First-principles data

r2SCAN+rVV10 predicts that Sr2SbH (P4/nmm) has an electron effective mass of 0.54 m₀.

r2SCAN+rVV10 predicts that the Ge2ON2(110)/Ca3BN3(110) interface has a work per unit area to separate the interface into two free surfaces of 1.98 J m⁻², a shortest interfacial contact distance of 1.83 Å and a potential step due to the interface dipole of 2.16 eV.

r2SCAN predicts that orthorhombic Ti3Rh4In (Pmma) has an average interband dielectric loss factor ε″ over the 800–2500 nm band of 36.

r2SCAN gives tetragonal HfPt5P (P4/mmm) a formation enthalpy of -0.87 eV atom⁻¹.

r2SCAN with HSE06 band edges predicts that interstitial Hf in Hf2N2S (P-3m1) (in the growth that favours it most) (remark: further charges may be stable) has a formation energy for EF in the middle of the band gap of 5.28 eV.

r2SCAN+U gives β-MnTe2O5 (300 K) a lattice thermal conductivity κL in the a direction of 2.1 W/m-K, a κL along b of 1.7 W/m-K and a c-axis lattice thermal conductivity of 1.7 W/m-K.

r2SCAN predicts that orthorhombic Ag4ZnGa3 (Immm) has a Vzz(Zn) of 5.06 ×10²¹ V/m², a (Vxx − Vyy)/Vzz at the Zn site of 0.18, a magnitude of the Zn quadrupole coupling constant of 14.9 MHz and a frequency of the uppermost Zn NQR line of 4.45 MHz.

r2SCAN+rVV10 predicts that monoclinic AuBrF6 (P2_1) has a B0 of 17 GPa.

HSE06 predicts that tetragonal RuPt (P4/nmm) has a frequency of the lowest Γ-point optical mode (negative values denote imaginary frequencies) of 95.25 1/cm.

RPA@r2SCAN gives rhombohedral K2H6SiO6 (R-3) a formation enthalpy of -1.64 eV atom⁻¹.

HSE06 gives cubic Cu3NiSe4 (P-43m) a maximum absolute site-projected moment within Ni spheres of 1.20 Bohr magnetons.

LDA gives ZrNi2P2 (I4/mmm) an average volume per atom of 12.5 Å³ per atom.